Simulation summary

CuAgAl2S2Te2 in C2, monoclinic, P1 chemical order, 50% hetero-pairs by PBEsol+D3(BJ) (remark: doubtful: it includes the strain energy of another functional's geometry) -> ΔE relative to the P1 ordered structure (67% unlike pairs) 23.35 meV per atom